Calculated properties

Cl₉Mn₂SrTl₃ (P3̄m1) / r²SCAN+U+rVV10 / mn* parallel to the (001) plane 0.55 mₑ / electron effective mass along the c axis 0.54 mₑ
Ba₂FeS₃ (Pnma) / r²SCAN+rVV10 / effective electron mass in the b direction 16 mₑ / me*[100] 21 mₑ / electron effective mass along the c axis 48 mₑ
Al₂O₉Sr₃W (P3̄m1) / r²SCAN / mn* parallel to the (001) plane 1.2 mₑ / electron effective mass along the c axis 2.9 mₑ
Ca₂LiPuTe₄ (P2/m) / r²SCAN+rVV10 / [101]-direction electron mass 3.2 mₑ